formula; symmetry; theory; total spin moment [μB per formula unit]
B3 CaTe; -; r²SCAN+rVV10; 0.00
cubic cesium manganese vanadium oxide (CsMnVO4); #216; r2SCAN; 0.00